Simulation summary

Task: estimate the HSE06+BSE result for ScGaAl3N5 (space group Imm2).
Answer: binding energy of the lowest direct exciton 0.333 eV and refractive index at 589 nm with excitons 2.285

Q: What does r2SCAN give for Sr2BN2F (space group Pnma) (for T = 300 K)?
A: The lattice thermal conductivity within one 100 nm grain (a) is 2.0 W/(m K), the lattice thermal conductivity within one 100 nm grain (b) is 3.5 W/(m K) and the lattice thermal conductivity within one 100 nm grain (c) is 1.5 W/(m K).